Computed values

[r2SCAN+rVV10] C10H13NO2S [P-1]: H–N nearest-neighbor distance = 1.02 angstrom, C–H nearest-neighbor distance = 1.08 angstrom, closest C–C contact distance = 1.33 angstrom, O–S nearest-neighbor distance = 1.44 angstrom